Calculated properties

Task: estimate the r2SCAN+rVV10 result for PmTbIn2Te4 [P2/m].
Answer: mean atoms-in-molecules (AIM) charge on Pm 1.71 e, mean atoms-in-molecules (AIM) charge on Tb 1.73 e, mean atoms-in-molecules (AIM) charge on In 0.56 e and mean atoms-in-molecules (AIM) charge on Te -1.14 e

Q: What does r2SCAN meta-GGA give for K3Nd(PO4)2 [P21/m]?
A: The mean atoms-in-molecules (AIM) charge on K is 0.87 e, the mean atoms-in-molecules (AIM) charge on Nd is 2.33 e, the mean atoms-in-molecules (AIM) charge on P is 3.85 e and the mean atoms-in-molecules (AIM) charge on O is -1.58 e.

Q: What does r2SCAN meta-GGA give for Zr3Ti [Imm2]?
A: The mean atoms-in-molecules (AIM) charge on Zr is -0.03 e and the mean atoms-in-molecules (AIM) charge on Ti is 0.10 e.

Task: estimate the r2SCAN meta-GGA result for FeCo [C2/m].
Answer: mean atoms-in-molecules (AIM) charge on Fe 0.17 e and mean atoms-in-molecules (AIM) charge on Co -0.17 e

Task: estimate the r2SCAN meta-GGA result for Hf3Pd4P4 [Pm].
Answer: mean atoms-in-molecules (AIM) charge on Hf 1.80 e, mean atoms-in-molecules (AIM) charge on Pd -0.39 e and mean atoms-in-molecules (AIM) charge on P -0.96 e

Task: estimate the r2SCAN+U result for BaMgMnF7 [P21/c].
Answer: mean atoms-in-molecules (AIM) charge on Ba 1.77 e, mean atoms-in-molecules (AIM) charge on Mg 1.79 e, mean atoms-in-molecules (AIM) charge on Mn 2.05 e and mean atoms-in-molecules (AIM) charge on F -0.80 e

Task: estimate the r2SCAN meta-GGA result for Ca2NiPd2 [Immm].
Answer: mean atoms-in-molecules (AIM) charge on Ca 1.35 e, mean atoms-in-molecules (AIM) charge on Ni -0.47 e and mean atoms-in-molecules (AIM) charge on Pd -1.11 e

Q: What does r2SCAN meta-GGA give for Cs3VO2(SO4)2 [P2/c]?
A: The mean atoms-in-molecules (AIM) charge on Cs is 0.92 e, the mean atoms-in-molecules (AIM) charge on V is 2.22 e, the mean atoms-in-molecules (AIM) charge on S is 4.04 e and the mean atoms-in-molecules (AIM) charge on O is -1.31 e.